Simulation summary

formula & space group & system & method & isotropic average of the electron mobility at T = 300 K [cm²/Vs] & μ$_n$ (∥ stress, 300 K) [cm²/Vs] & average μ$_e$ perpendicular to the stress direction at T = 300 K [cm²/Vs] & Tr(μ$_h$)/3 at T = 300 K [cm²/Vs] & μ$_h$ along the stress axis at 300 K [cm²/Vs] & average hole mobility perpendicular to the stress at 300 K [cm²/Vs] \\
\hline
InGa3N4 & P-43m & -1% uniaxial strain along [110] & PBEsol on HSE06 bands + spin-orbit coupling & 2217 & 2176 & 2238 & 74.65 & 138.0 & 42.97 \\